Task: estimate the r2SCAN+rVV10 result for rhombohedral Au₃SbTe (R3m).
Answer: Au 5d partial density of states at the Fermi level per eV per Au atom 0.027, Sb 5s partial density of states at the Fermi level per eV per Sb atom 0.001, Sb 5p partial density of states at the Fermi level per eV per Sb atom 0.047, Te 5s partial density of states at the Fermi level per eV per Te atom 0.001 and Te 5p partial density of states at the Fermi level per eV per Te atom 0.022

Q: What does r2SCAN + spin-orbit coupling give for valence-band holes in orthorhombic MoP₂O₈ (P2₁2₁2) (remark: The holes are so heavy that they may hop rather than move in bands, which the calculation assumes)?
A: The peak relaxation-time-normalized power factor at room temperature is 1.5 ×10¹⁰ W/(m K² s), the peak relaxation-time-normalized power factor at 600 K is 0.87 ×10¹⁰ W/(m K² s) and the peak relaxation-time-normalized power factor at 900 K is 0.71 ×10¹⁰ W/(m K² s).

Task: estimate the r2SCAN+U shifted to the HSE06 gap result for monoclinic TlCeSn₂Br₈ (P2/m).
Answer: photon energy at which the direct absorption coefficient reaches 1 μm⁻¹ 3.77 eV, calculated E_onset − Eg 0.67 eV, photon energy at which the direct absorption coefficient reaches 10 μm⁻¹ 4.38 eV, direct absorption coefficient at 589 nm 0.00 per μm and limiting efficiency of a 0.5-micrometre-thick solar cell based on the direct absorption spectrum 0.4 %

Q: What does r2SCAN+rVV10 give for amorphous zirconium hafnium oxide (Zr₀.₈₁Hf₀.₁₉O₂) (remark: a learned potential made the glass)?
A: The mass per unit volume is 6.270 g/cc, the Young's modulus is 132.998 GPa, the avg. CN of cations is 6.530, the bond length (mean) is 2.130 Å and the formation energy is -3.670 eV per atom.